| compound | symmetry | method | result |
|---|---|---|---|
| RbInI4 | R3c, No. 161 | HSE06 hybrid DFT | theoretical minimum direct energy gap 3.47 eV; bandgap calculated with spin–orbit coupling (SOC) 3.16 eV; theoretical minimum direct band gap with spin-orbit coupling 3.16 eV |
| ZrAuSb | Pnma, No. 62 | r2SCAN meta-GGA | E_f -0.47 eV atom⁻¹ |
| Fm-3m Pd(110) on F-43m ZnS(110) | - | r²SCAN+rVV10 | shortest film–substrate distance 2.30 angstrom; dipole potential step across the interface 0.000337 eV |
| TlCaVCl6 | P312, No. 149 | r²SCAN+U+rVV10 | electron effective mass 18.00 m₀ |